Ba2ScAl3O8 in P3, no. 143 | HSE06 | volume of the unit cell 221.1 Å³ | number of formula units Z 1 | volume per atom 15.79 Å³
Ti6Si2C in P-62m, no. 189 | GAM | unit cell volume 122.4 Å³ | number of atoms in the cell 9
Zr2GaN in R-3m, no. 166 | PBEsol | unit cell volume (hexagonal axes) 188.6 Å³ | number of atoms in the cell 12 | volume per atom 15.72 Å³
Rh5Ir in P4/mmm, no. 123 | r2SCAN | unit cell volume (Z = 1) 82.81 Å³
PbSe in P63/mmc, no. 194 | r2SCAN+rVV10 | unit-cell volume (4 atoms) 141.5 Å³
ZrVTe4 in P2/m | r2SCAN+D3(BJ) | cell volume 168.0 Å³ | number of atoms in the cell 6
C16H12N8Zn in C2/c, no. 15 | r2SCAN+rVV10 | volume of the conventional unit cell (148 atoms) 1637 Å³ | volume per atom 11.06 Å³
TbIr2B2 in Fddd, no. 70 | r2SCAN | cell volume V 582.8 Å³ | number of formula units Z 8
Gd2HgPtAl8Ge4 in C2/m, no. 12 | SevenNet-l3i5 (machine-learned potential) | conventional cell volume (Z = 2) 654.3 Å³
Nb2O5 in P21/m, no. 11 | PBE+D3(BJ) | volume of the unit cell 179.5 Å³ | number of formula units Z 2
Ba3PI2 in C2/m, no. 12 | r2SCAN+rVV10 | cell volume 960.2 Å³ | number of formula units Z 4
Sr2IrO4 in I4/mmm | HSE06 | unit-cell volume 191.9 Å³ | number of formula units Z 2
SnSiN2 in P-6m2, no. 187 | r2SCAN+D3(BJ) | volume of the conventional unit cell (4 atoms) 56.51 Å³ | volume per atom 14.13 Å³
Ba3CaS4 in Cmmm, no. 65 | PBEsol | unit cell volume 472.8 Å³ | number of formula units Z 2
CsTlO in C2/m, no. 12 | r2SCAN | unit cell volume 343.7 Å³ | number of atoms in the cell 12
Cd3ZnO4 in P1, no. 1 | MACE-MPA-0 (machine-learned potential) (remark: doubtful: the cells may differ in a second way, such as a distortion that only some of them made, so their differences needn't come from the stated change) | unit cell volume 210.0 Å³ | number of formula units Z 2
UNiAs2 in P4/nmm | MACE-MPA-0 (machine-learned potential) (remark: not the ground state) | conventional cell volume 144.4 Å³ | number of atoms in the cell 8
Ni3Sn4 in C2/m | LDA | unit cell volume (14 atoms) 238.1 Å³
SbOBr in P4/nmm, no. 129 | SevenNet-0+D3(BJ) (machine-learned potential) | conventional cell volume (6 atoms) 119.2 Å³
Na2Se5 in C2/m | PBEsol | cell volume (14 atoms) 338.8 Å³
TiTaMo4 in Cmmm, no. 65 | EAM (force field) | conventional cell volume 194.1 Å³ | number of formula units Z 2
Ta2Zr2C3Si in R3m, no. 160 | PET-OMAD-S (machine-learned potential) | unit cell volume (hexagonal axes) 318.5 Å³ | number of atoms in the cell 24
Si2BP in Pna21 | r2SCAN | unit-cell volume (16 atoms) 243.0 Å³
fcc Ar in Fm-3m, no. 225 | r2SCAN+rVV10 | unit cell volume 136.5 Å³ | number of atoms in the cell 4